First-principles data

Crystal; Symmetry; System; Theory; Remark; Calculated VBM–CBM gap [eV]; experiment
tetragonal ThGeSiN₄; I4̄; -; HSE06; -; 4.4; -
trigonal TlAlTeO₆; P312; -; HSE06; -; 2.8; -
Li2BeH4; R-3; -; DD-RSH-CAM; -; 7.5; -
wurtzite aluminium nitride; P6₃mc; -; GW (G0W0@PBEsol); -; 5.8; band gap 6.2 eV (wurtzite, 300 K, direct)
tetragonal TiRuPtSi₂; I4̄m2; -; PBE; -; 0.0; -
cubic Rh₃Pb; Pm3̄m; -; r2SCAN; -; 0.0; -
tetragonal Ge (germanium); P4₃2₁2; (001) surface plane, H-terminated 5.4 Å slab; HSE06; -; 2.4; -
La2Be3N2; Cmmm; -; r2SCAN; -; 0.0; -
tetragonal SbB₅As₄O₂₀; I4̄; -; r2SCAN+rVV10; -; 4.5; -
NaZrO(BO3); Pnma; -; r2SCAN; -; 4.4; -
tetragonal Ca₄NiBN₄; P4/mmm; -; r2SCAN; -; 0.0; -
rhombohedral YZn₂SbO₆; R3; -; HSE06; -; 4.3; -
orthorhombic MgBe₂O₃; Pca2₁; -; HSE06; -; 6.6; -
CsCl-type LiAg; -; under biaxial strain of +2% in the (110) plane; PBEsol; -; 0.0; -
LiVMoCl6; P312; -; r2SCAN+U+rVV10; -; 2.4; -
LiAgZnS2; P2/m; -; r2SCAN+rVV10; -; 1.6; -
tetragonal TiAlN₂; P4̄m2; -; PBEsol; -; 0.0; -
trigonal ZnGa₂ZrN₄; P3m1; -; HSE06; -; 2.9; -
tetragonal Cd₂MgS₂Se; I4̄m2; -; PBE0@PBE; -; 3.0; -
wurtzite CdSe; P63mc; (10-10) surface, 7.5 Å film; HSE06@PBE; -; 2.1; bulk CdSe (α, P63mc): band gap 1.74 eV (298 K)
PbBe2N2; I4/mcm; -; HSE06; -; 0.7; -
orthorhombic AgErSe₂; P2₁2₁2₁; -; r2SCAN; 4f levels left out; 1.6; -
Cs2Na2TeSe; P4mm; -; HSE06; -; 2.8; -
Sr4SO3; Pm-3m; -; HSEsol; -; 3.9; -